Within r²SCAN0, Li3AlF6 in C2/m is found to have a volume of the conventional unit cell of 186.2 Å³ and a number of formula units Z of 2. Within r²SCAN, Y2FeN3 in Immm is found to have a volume of the conventional unit cell (12 atoms) of 151.6 Å³ and a volume per atom of 12.63 Å³. Within HSE, KSrHf2O6 in P4/mmm is found to have a volume of the conventional unit cell (Z = 1) of 141.5 Å³. Rh3PtAl4 in Pmmm, no. 47 was studied in BEEF-vdW, where its volume of the conventional unit cell (8 atoms) equals 111.6 Å³ and its volume per atom equals 13.95 Å³. Within PBEsol+D3(BJ), InSnBi in F-43m, no. 216 is found to have a volume of the conventional unit cell of 374.8 Å³ and a number of atoms in the cell of 12. LaNbGe in P4/nmm, no. 129 was studied in GGA-PBEsol, where its volume of the conventional unit cell equals 135.7 Å³, its number of formula units Z equals 2 and its volume per atom equals 22.62 Å³. LuScFe3Co in R-3m, no. 166 was studied in r²SCAN, where its volume of the conventional unit cell (hexagonal axes, 36 atoms) equals 538.9 Å³. LaZnAuAg in R3m, no. 160 was studied in LDA, where its volume of the conventional unit cell (hexagonal axes, Z = 3) equals 251.0 Å³ and its volume per atom equals 20.92 Å³. Within r²SCAN+rVV10, CsMgGaF6 in Imma, no. 74 is found to have a volume of the conventional unit cell of 528.8 Å³ and a number of formula units Z of 4. Within PET-MAD-S 1.6 (machine-learned potential), NaCuZrTe3 in Pnma is found to have a volume of the conventional unit cell (24 atoms) of 660.2 Å³ and a volume per atom of 27.51 Å³. Within SevenNet-0 (machine-learned potential), TaWMo2 in Cmm2, no. 35 is found to have a volume of the conventional unit cell (Z = 2) of 132.1 Å³. Within GGA-PBEsol, K2PdO2 in Immm, no. 71 is found to have a volume of the conventional unit cell of 168.9 Å³ and a number of atoms in the cell of 10. Sr3Ca3Au2ZnHg in Amm2, no. 38 was studied in PET-OMAD-S (machine-learned potential), where its volume of the conventional unit cell equals 598.2 Å³ and its number of formula units Z equals 2. Within PET-MAD-S 1.6 (machine-learned potential), Mg2Pb2Se3Te in P1, no. 1 is found to have a volume of the conventional unit cell of 215.7 Å³ and a number of formula units Z of 1. Within r²SCAN+rVV10, BiAsTeSe2 in R3m, no. 160 is found to have a volume of the conventional unit cell (hexagonal axes, Z = 3) of 416.6 Å³ and a volume per atom of 27.77 Å³. CSi5 in Amm2, no. 38 was studied in r²SCAN, where its volume of the conventional unit cell (24 atoms) equals 400.8 Å³. Within GGA-PBEsol, CsMgBeCl5 in P1, no. 1 is found to have a volume of the conventional unit cell (8 atoms) of 228.2 Å³. Within PET-OMAD-S (machine-learned potential), TiCuIrAl in F-43m is found to have a volume of the conventional unit cell of 219.8 Å³ and a number of atoms in the cell of 16. Pb2SiGe3 in Cm, no. 8 was studied in GGA-PBEsol, where its volume of the conventional unit cell equals 332.5 Å³ and its number of formula units Z equals 2. Within GGA-PBE, CoNiCu in P3m1, no. 156 is found to have a volume of the conventional unit cell of 33.71 Å³ and a number of formula units Z of 1. Within r²SCAN, Y2Au2Bi in P4/mbm, no. 127 is found to have a volume of the conventional unit cell of 244.8 Å³ and a number of formula units Z of 2. Within vdW-DF3-opt2, PbGe3Te4 in R3m, no. 160 is found to have a volume of the conventional unit cell (hexagonal axes) of 697.9 Å³ and a number of atoms in the cell of 24. Within optB88-vdW, Pb4STe3 in C2/m is found to have a volume of the conventional unit cell (16 atoms) of 532.5 Å³. ZrAgAl in P-62m was studied in GGA-PBEsol, where its volume of the conventional unit cell (9 atoms) equals 164.8 Å³.